HSE06+D3(BJ) gives C6H4BCl3N2Se (C2/m) a cell volume of 967.5 Å³, a number of atoms in the cell of 68 and a volume per atom of 14.23 Å³. optB88-vdW predicts that As2 Ba1 Cr2 (I4/mmm) has a cell volume V of 217.9 Å³ and a number of atoms in the cell of 10. r2SCAN gives Mo2 Si4 Ti1 Zr1 (Pm) a cell volume V of 120.8 Å³ and a number of atoms in the cell of 8. GFN1-xTB (tight binding) gives SnSi2 (P6/mmm) (remark: doubtful: it relaxed to a cell whose proportions differ from the given one's by over 8%) a unit cell volume of 51.29 Å³, a number of atoms in the cell of 3 and a volume per atom of 17.10 Å³.